Computed values

With r²SCAN, we obtain for intermetallic ThHf2Bi (space group Cmcm) a volume of 26.9 Å³/atom.
With r²SCAN+rVV10, we obtain for Gd2CBr (space group P63/mmc) a density of 7.96 g/cm³, an energy above competing phases of -59 meV/atom, a cohesive energy of 5.59 eV/atom and a states at Fermi level of 0.25 per eV per atom.
Calculations on IrO2 (iridium(IV) oxide) (space group P4_2/mnm) with r²SCAN yield a phonon-limited resistivity at 300 K of 8.6 μΩ cm. In the lab, it shows a resistivity of 49 μΩ cm (rutile, 300 K).
With r²SCAN, we obtain for Na2(N3)Cl (space group C2/m) a volume of 17.2 Å³/atom.
Calculations on YAuSi (space group P63/mmc) with PBE yield a net moment of 0.00 μB/atom.
Calculations on ordered ZnTe0.25Se0.75 (space group P-43m) with PBE0@PBE yield a theoretical band gap of 2.74 eV.
With LDA, we obtain for ordered In0.5Al0.5Sb (space group P-4m2) (-1.5% biaxial strain parallel to (001)) a theoretical band gap of 0.39 eV.
Calculations on VO(OH)2 (oxovanadium(IV) hydroxide) (space group C2/c) with r²SCAN yield a net moment of 0.00 μB/atom.
With r²SCAN, we obtain for AlB2-type YB2 (space group P6/mmm) an energy of formation of -0.63 eV/atom.
With HSE06, we obtain for LiZnP (lithium zinc phosphide) (space group P6_3mc) a theoretical band gap of 1.99 eV. When LiZnP (F-43m) is measured, the band gap is 2.04 eV (direct).
With r²SCAN, we obtain for rocksalt barium monosulfide (space group Fm-3m) a mean electron mass of 0.44 m_e.
With r²SCAN+rVV10, we obtain for the strontium technetium arsenide SrTc2As2 (space group I4/mmm) (remark: the magnetic order is undecided) a largest atomic moment of 0.79 μB, a magnetisation of 0.20 T, a size of the spin polarisation at Fermi level of 7 % and a lead of parallel spins over the best other order of 1.2 meV per magnetic atom.
With r²SCAN with spin-orbit coupling, we obtain for Ba2PtH2S (space group P-6m2) a band gap with spin-orbit coupling in r2SCAN of 2.01 eV.
With r²SCAN+rVV10, we obtain for intermetallic LaPb2Sn2 (space group C2/m) a volume of 28.8 Å³/atom.
With LDA against the same mixture, we obtain for Li4SbS2Br3 (space group P21/m) (compare: mixture) an energy in LDA above the mixture of its competing phases of 17 meV per atom.
With PBEsol, we obtain for NaZnAs (space group P4/nmm) a lowest optical phonon at the zone centre (negative if imaginary) of 51.07 cm⁻¹, a mean lattice thermal conductivity at 300 K of 2.571 W/(m K), a lattice thermal conductivity across the c axis at 300 K of 3.063 W/(m K), a lattice thermal conductivity along the c axis at 300 K of 1.586 W/(m K) and a mean lattice thermal conductivity at 300 K with a single isotope of each element of 2.583 W/(m K).